First-principles data

We ran PBE0 on a hydrogen interstitial defect (H_i) in wurtzite BeO and found that its trap level E_t − E_v (+1/-1) is 5.89 eV.

We ran r2SCAN+rVV10 on C15H14ClN5O4 (C2/c) and found that its number of electrons in occupied 2p states per N atom is 3.5, its nitrogen 2p band centre (filled states only, valence band top at zero) is -5.43 eV, its number of electrons in occupied 3p states per Cl atom is 1.4 and its chlorine 3p band centre (filled states only, valence band top at zero) is -8.75 eV.

We ran r2SCAN+rVV10 on SrCu2SiSe2Te2 (C2) and found that its formation energy is -0.7 eV per atom.

We ran DFT (r2SCAN) on YPd2Al5 (Immm) and found that its average QTAIM atomic volume of Y is 16.8 Å3, its average QTAIM atomic volume of Pd is 33.3 Å3 and its average QTAIM atomic volume of Al is 11.7 Å3.

When Ag2MgF8 (P2_1/c) is calculated with DFT (r2SCAN), the density is 4.43 g/cm^3, the energy relative to the most stable decomposition products is 15 meV atom⁻¹ and the atomization energy per atom is 3.20 eV per atom.

When a nanosheet of NbW2S5Te (Cm) (2 layers) is calculated with r2SCAN+D3(BJ), the cleaving energy is 0.5 J/m^2.

When Ag2MnP2S6 (C2/c) is calculated with r2SCAN+rVV10, the V/N is 21 Å³ per atom.

When KTlLi3I5 (Cm) is calculated with DFT (PBEsol), the average ε_∞ is 4.125 and the long-wavelength index of refraction (isotropic average) is 2.031.

When Sn3AsTe2 (C2/c) is calculated with r2SCAN+rVV10, the unscreened plasma frequency is 4.45 eV, the root-mean-square Fermi velocity is 6.90 ×10⁵ m/s, the figure of merit ρ_0λ is 19.0 ×10⁻¹⁶ Ω m², the smallest intraband plasma frequency is 4.10 eV, the ω_p,max is 4.65 eV and the resistivity × MFP along the best axis is 17.1 ×10⁻¹⁶ Ω m².

When Sr3Ga2As4 (C2/m) is calculated with r2SCAN+rVV10 (remark: elastically unstable), the elastic tensor component C11 is 68.2 GPa, the elastic tensor component C12 is 29.3 GPa, the elastic tensor component C13 is 20.2 GPa, the elastic tensor component C22 is 95.5 GPa, the elastic tensor component C23 is 11.4 GPa and the elastic tensor component C33 is 82.3 GPa.

When Cs3Rb2NpS6 (C2/m) is calculated with r2SCAN shifted to the HSE06 gap + SOC, the computed E_onset − E_g is 0.01 eV, the threshold energy for direct absorption of 10 per micrometer is 2.41 eV, the direct contribution to the absorption coefficient at 589 nm is 0.76 per μm and the theoretical maximum power conversion efficiency of a 0.5 μm thick solar cell from direct absorption is 24.5 %.

We ran hybrid DFT (HSE06) on Ba2YAgO4 (P4/mmm) and found that its computed bandgap is 3.2 eV.

When MgCuSn (F-43m) is calculated with DFT (r2SCAN), the C_abs/V of a small sphere in water (400–700 nm) is 18 μm²/μm³ and the C_abs/V of a small sphere in water (700–1350 nm) is 4.1 μm²/μm³.

We ran SOGGA on LaAu4In (F-43m) (remark: without LO-TO splitting) and found that its maximum zone-center phonon frequency (no LO-TO splitting) is 204 cm-1.

We ran DFT (r2SCAN) on La5Au2Ge2 (Cmce) and found that its V/N is 29 Å³ per atom.

We ran BEEF-vdW on LaYRu2Co2B4 (C222) and found that its V/N is 14 Å³ per atom.